Calculated properties

When a 0.68 µm layer of doped (1 × 10¹⁵/cm³) AlInP2 is calculated with band-to-band tunnelling in the simulated diode, from HSE06-matched PBE bands (remark: an upper limit), the log₁₀ tunnelling current density at breakdown is -20 A/cm². We ran Band-to-band tunnelling model with HSE06 gap and PBE momentum matrix elements on 30 µm of 3C-BN, doped to 2e15 cm⁻³ (remark: an upper limit) and found that its log₁₀ tunnelling current density at breakdown is -20 A/cm².